First-principles data

- Fe3Co3Pt2Ni2 (space group Pm, monoclinic), Pd dopant on a Pt site (14-fold site), 1 in 6: r2SCAN density of states within about 0.4 eV of the Fermi level 0.641 states/eV per atom, spin polarisation near the Fermi level -60.61 %, net spin moment of the cell 49.64 μB, largest spin moment on one atom 3.014 μB
- CuGa5 (space group I4/mcm, tetragonal), neutral interstitial Cu, 24-atom cell: LDA density of states within about 0.4 eV of the Fermi level 0.328 states/eV per atom
- Th3P4-type Np3As4 (space group I-43d), Ti substituting for Np, 16.7% Ti: optB86b-vdW density of states within about 0.4 eV of the Fermi level 2.028 states/eV per atom, spin polarisation near the Fermi level 83.61 %, net spin moment of the cell 15.13 μB, largest spin moment on one atom 3.148 μB
- Sr2PtI (space group P2_1/m, monoclinic), neutral I-site vacancy, 32-atom cell: LDA density of states within about 0.4 eV of the Fermi level 0.403 states/eV per atom
- HfTiNi2Cu2Ga2 (space group P-4m2, tetragonal), neutral Hf-site vacancy, 32-atom cell: r²SCAN+SOC density of states within about 0.4 eV of the Fermi level 0.479 states/eV per atom
- NbW2CN2 (space group Amm2, orthorhombic), O dopant on a N site (next to 2 Nb and 4 W), 10% O: PBEsol density of states within about 0.4 eV of the Fermi level 0.346 states/eV per atom
- Ti2Ir2SiGe (space group P2_1/m, monoclinic), at 8 GPa: HSE06 density of states within about 0.4 eV of the Fermi level 0.401 states/eV per atom
- TaNbPd6 (space group Pmm2), 1 + 1 superlattice: LDA density of states within about 0.4 eV of the Fermi level 0.567 states/eV per atom
- Y2Pt4NiAl3 (space group P-4m2, tetragonal): PBEsol density of states within about 0.4 eV of the Fermi level 0.566 states/eV per atom
- VTaNbC3 (space group P-3m1, trigonal), on the lattice of TiTaNbC3: HSE06 density of states within about 0.4 eV of the Fermi level 0.332 states/eV per atom
- Ta4NbCN4 (space group P3m1, trigonal), Mo dopant on a Nb site, 1 in 4: LAK density of states within about 0.4 eV of the Fermi level 0.263 states/eV per atom
- AlIn3N3As (space group Pm, monoclinic): vdW-DF-cx density of states within about 0.4 eV of the Fermi level 0.088 states/eV per atom